Calculations on V2Ti2O7 in P-1, No. 2 with DFT (LDA) yield a maximum spin magnetic moment on a single atom of 1.999 Bohr magnetons.